{"compound": "monoclinic Ce2TaS6", "space_group": "No. 14", "method": "DFT-r2SCAN", "energy above the convex hull [meV per atom]": 7, "cohesive energy [eV per atom]": 5.51, "total density of states (TDOS) at EF [per eV per atom]": 0.72, "band value of the electronic specific heat coefficient [mJ/(mol K²)]": 15.21, "crystallographic density Dx [g cm⁻³]": 5.38, "SOC-corrected formation energy [eV per atom]": -1.778}
{"compound": "monoclinic Sr2PtAu", "space_group": "No. 11", "method": "DFT-r2SCAN", "energy above the convex hull [meV per atom]": 0.0, "cohesive energy [eV per atom]": 4.05, "total density of states (TDOS) at EF [per eV per atom]": 0.38, "band value of the electronic specific heat coefficient [mJ/(mol K²)]": 3.60, "crystallographic density Dx [g cm⁻³]": 8.48, "SOC-corrected formation energy [eV per atom]": -0.839}
{"compound": "Y6NiRh", "space_group": "Pmc21", "method": "DFT-r2SCAN", "energy above the convex hull [meV per atom]": 4, "cohesive energy [eV per atom]": 4.71, "total density of states (TDOS) at EF [per eV per atom]": 0.94, "band value of the electronic specific heat coefficient [mJ/(mol K²)]": 17.68, "crystallographic density Dx [g cm⁻³]": 5.34}
{"compound": "BaBi3", "space_group": "C2/m", "method": "r²SCAN+rVV10", "energy above the convex hull [meV per atom]": 20, "cohesive energy [eV per atom]": 3.06, "total density of states (TDOS) at EF [per eV per atom]": 0.22, "band value of the electronic specific heat coefficient [mJ/(mol K²)]": 2.04, "crystallographic density Dx [g cm⁻³]": 8.52, "SOC-corrected formation energy [eV per atom]": -0.601}